With DFT-r2SCAN, we obtain for Pd5RhFe4 in C2/m a local magnetic moment on Rh of 0.96 μB.